Computed values

1. PdPtCuSn (I-4m2): r2SCAN meta-GGA calculated fundamental gap including spin–orbit effects 0.00 eV